{"compound": "trigonal Cd4Zn4S7Se", "space_group": "P3m1", "method": "PBEsol", "lowest optical phonon frequency at Γ (imaginary shown as negative) [1/cm]": 20.87}
{"compound": "hexagonal YNi6P4", "space_group": "P-6m2", "method": "PBEsol", "lowest optical phonon frequency at Γ (imaginary shown as negative) [1/cm]": 105.8, "300 K lattice-scattering resistivity in the basal plane [μΩ·cm]": 37.57, "phonon resistivity ρ_ph parallel to c at T = 300 K [μΩ·cm]": 20.59, "dimensionless electron–phonon coupling λ_el-ph": 0.271, "electronic MFP λ_e (T = 300 K) [nm]": 6.216}
{"compound": "trigonal TaTi2SiC4", "space_group": "P3m1", "system": "-0.8% uniaxial strain along [0001]", "method": "PBEsol", "lowest optical phonon frequency at Γ (imaginary shown as negative) [1/cm]": 76.62}
{"compound": "triclinic C5H5N3O", "space_group": "P-1", "system": "at 2 GPa", "method": "MACE-MPA-0+D3(BJ) (machine-learned potential)", "lowest optical phonon frequency at Γ (imaginary shown as negative) [1/cm]": 69.93}
{"compound": "monoclinic WP2 (tungsten diphosphide)", "space_group": "C2/m", "system": "-3% biaxial strain in the (100) plane", "method": "PBEsol", "lowest optical phonon frequency at Γ (imaginary shown as negative) [1/cm]": 136.2}
{"compound": "tetragonal CuHg2GaS4", "space_group": "I-4", "method": "r²SCAN", "lowest optical phonon frequency at Γ (imaginary shown as negative) [1/cm]": 35.56}
{"compound": "tetragonal Ru3Pt2Ni", "space_group": "P4/mmm", "method": "HSE06", "lowest optical phonon frequency at Γ (imaginary shown as negative) [1/cm]": 91.91}
{"compound": "monoclinic PtS6F2", "space_group": "C2/m", "method": "optB88-vdW", "lowest optical phonon frequency at Γ (imaginary shown as negative) [1/cm]": 55.85}
{"compound": "Ba2TaSnO6", "space_group": "P4/mmm", "system": "+1.5% uniaxial strain along [110], other dimensions held", "method": "PBEsol", "lowest optical phonon frequency at Γ (imaginary shown as negative) [1/cm]": -70.41}
{"compound": "trigonal Mg2Al2S2Se3", "space_group": "P-3m1", "method": "PBEsol+D3(BJ)", "lowest optical phonon frequency at Γ (imaginary shown as negative) [1/cm]": 41.52}
{"compound": "NbRh", "space_group": "P4/mmm", "system": "+3.6% shear strain between [100] and [001]", "method": "optB88-vdW", "lowest optical phonon frequency at Γ (imaginary shown as negative) [1/cm]": 141.1}
{"compound": "KGeSb", "space_group": "P63mc", "method": "PET-OMAD-S (machine-learned potential)", "lowest optical phonon frequency at Γ (imaginary shown as negative) [1/cm]": 36.40}